Computed values

Li8GdO6 in R-3, 155Gd Mössbauer parameters by r2SCAN -> Gd IS (vs. SmPd3 source) 0.16 mm/s, gadolinium nuclear quadrupole coupling e²Qq -4.71 mm/s, electric field gradient (EFG) Vzz at gadolinium nuclei -10.7 ×10²¹ V/m², EFG asymmetry (Gd) 0.00
GdReH9 in P63/mmc, 155Gd Mössbauer spectrum by r2SCAN -> Gd IS (vs. SmPd3 source) 0.89 mm/s, gadolinium nuclear quadrupole coupling e²Qq -7.08 mm/s, electric field gradient (EFG) Vzz at gadolinium nuclei -16.1 ×10²¹ V/m², EFG asymmetry (Gd) 0.08
GdMgCuAs2 in P3m1, 155Gd Mössbauer parameters by r2SCAN -> Gd IS (vs. SmPd3 source) 0.58 mm/s, gadolinium nuclear quadrupole coupling e²Qq 0.40 mm/s, electric field gradient (EFG) Vzz at gadolinium nuclei 0.91 ×10²¹ V/m², EFG asymmetry (Gd) 0.09